Simulation summary

TlAuTe [Pmma]; r²SCAN+rVV10; bulk modulus K 27 GPa
C15 LaIr₂; DFT (PBE); bulk modulus K 175 GPa